Calculated properties

Task: estimate the r2SCAN result for HgBeS2 (space group P-4m2).
Answer: C11 120 GPa, C12 35.0 GPa, C13 62.7 GPa, C33 121 GPa, C44 36.2 GPa and C66 20.7 GPa

Task: estimate the HSE06 result for CrOsRu4Ta6 (space group Immm, no. 71).
Answer: enthalpy of formation -0.40 eV/atom

Task: estimate the optB88-vdW result for BiI6InRb2 (space group R3, no. 146).
Answer: min. optical phonon freq. at Γ (imag. as negative) 26.37 cm^-1

Task: estimate the r2SCAN result for CdNi (space group Fd-3m, no. 227).
Answer: plasma energy 4.60 eV, Fermi velocity vF (rms) 4.54 ×10⁵ m/s, ρ0λ product 13.5 ×10⁻¹⁶ Ω m² and transport spin polarisation 72 %